formula  space group  system  method  remark  result
AlNb5  Cmmm  at 7.5 GPa  vdW-DF-cx  -  near-Fermi-level density of states (DOS, window half-width ≈ 0.2 eV) 0.869 states/eV per atom
TaCuAl  Amm2  -  r²SCAN  metallic, and in good metals electrons carry most of the heat  Pugh's ductility index (B/G) 1.63; longitudinal acoustic velocity 5.64 km s⁻¹; shear wave velocity 3.28 km s⁻¹; Debye sound velocity vD 3.64 km s⁻¹; Debye temperature θD 445 K; minimal lattice thermal conductivity (k_min) 1.1 W/(m·K)
Ga2RhNiY  #129  -  r²SCAN  -  abs. cross section per particle volume (small sphere in water, 400–700 nm) 20 μm²/μm³; abs. cross section per particle volume (small sphere in water, 700–1350 nm) 5.5 μm²/μm³
GaIrCrTi  #216  -  r²SCAN  -  3d-projected local density of states at the Fermi level per eV per titanium atom 0.64; 3d-projected local density of states at the Fermi level per eV per chromium atom 1.27; 5d-projected local density of states at the Fermi level per eV per iridium atom 0.30; 4s-projected local density of states at the Fermi level per eV per gallium atom 0.012; 4p-projected local density of states at the Fermi level per eV per gallium atom 0.052
Fe2MgPbO6  #146  -  r²SCAN+U shifted to the HSE06 gap  -  zero-frequency electronic refractive index 2.28; ion-clamped dielectric constant 5.19; n(589 nm) 2.42; birefringence in the long-wavelength limit 0.094; optical birefringence at 589 nm 0.117; direct-transition absorption onset at α = 1 × 10⁴ cm⁻¹ 2.78 eV
La4Sb2PS  P2/m  -  r²SCAN+rVV10  -  abs. cross section per particle volume (small sphere in water, 400–700 nm) 11 μm²/μm³; abs. cross section per particle volume (small sphere in water, 700–1350 nm) 4.5 μm²/μm³
MnSr2NaH6  #225  -  r²SCAN  -  electron effective mass 1.90 m₀
ytterbium digermanate (Yb2Ge2O7)  #227  600 K  r²SCAN  -  median phonon MFP for thermal transport 24 nm; median group velocity of heat-carrying phonons 3.4 km s⁻¹; thermal-conductivity-weighted median phonon lifetime 7.6 ps